First-principles data

Task: estimate the r²SCAN result for TaNi3Se4 (P-43m).
Answer: magnetic moment 0.38 μ_B/atom

Task: estimate the r²SCAN result for the copper phosphide Cu<sub>4</sub>P (I-42m, #121).
Answer: electron occupation of the 3d subshell per copper atom 9.7, band center ε_3d − E<sub>F</sub> of occupied Cu states -3.71 eV, electron occupation of the 3p subshell per phosphorus atom 4.2 and band center ε_3p − E<sub>F</sub> of occupied P states -5.57 eV

Task: estimate the r2SCAN+rVV10 result for KTbGeS<sub>4</sub> (P2<sub>1</sub>, #4).
Answer: electron effective mass 1.20 m_0

Task: estimate the r²SCAN result for the ordered Sc<sub>0.2</sub>Al<sub>0.8</sub>TiN<sub>2</sub>(01-12) surface (P3m1, #156).
Answer: surface energy γ 2.21 J m⁻²

Q: What does HSE06 give for V<sub>2</sub>Ir<sub>2</sub>Ge<sub>7</sub>Si<sub>2</sub> (Imm2, #44)?
A: The magnetic moment is 0.00 μ_B/atom.

Task: estimate the r2SCAN+rVV10 result for Ca<sub>4</sub>AsNTe (Cmcm, #63).
Answer: electron occupation of the 5s subshell per tellurium atom 1.8, centre of gravity of the occupied Te 5s states with respect to the top of the valence band -11.54 eV, electron occupation of the 5p subshell per tellurium atom 5.3 and centre of gravity of the occupied Te 5p states with respect to the top of the valence band -3.23 eV

Task: estimate the r²SCAN result for Sc2V2Ge2C (I4/mmm).
Answer: elastic stiffness C11 273 GPa, elastic stiffness C12 48.8 GPa, elastic stiffness C13 45.8 GPa, elastic stiffness C33 258 GPa, elastic stiffness C44 58.2 GPa and elastic stiffness C66 92.9 GPa

Task: estimate the r2SCAN+D3(BJ) result for F (R-3m, #166) (3 GPa).
Answer: lowest ω<sub>opt</sub>(Γ) (< 0 if imaginary) -30.26 cm-1

Task: estimate the r²SCAN result for AgIn4Se5 (I4/m).
Answer: magnetic moment 0.00 μ_B/atom

Task: estimate the PBEsol+DMFT result for intermetallic Fe<sub>6</sub>PtPd (Cm, #8).
Answer: largest lasting magnetic moment of any d shell in the paramagnetic regime 2.098 Bohr magnetons and largest instantaneous d-shell magnetic moment 2.541 Bohr magnetons

Task: estimate the r²SCAN result for Hf<sub>5</sub>Ge<sub>3</sub>P (P6<sub>3</sub>/mcm, #193).
Answer: unscreened free-electron (Drude) plasma energy 3.27 eV, lowest unscreened intraband plasma energy over electric-field directions 2.73 eV, lowest-energy plasmon 19.04 eV, solar absorptance of an opaque sample 47 %, daylight transmittance of a 10 nm film 21 % and bandwidth of hyperbolic dispersion 0.00 eV

Task: estimate the r²SCAN result for intermetallic LaRuSn<sub>3</sub> (I4mm, #107).
Answer: plasma frequency 3.53 eV, √⟨v_F²⟩ 5.55 ×10⁵ m/s, interconnect figure of merit ρλ 22.6 ×10⁻¹⁶ Ω m², plasma frequency along the direction where it is lowest 3.03 eV, max. plasma freq. 4.37 eV and resistivity–mean free path product along the best axis 15.4 ×10⁻¹⁶ Ω m²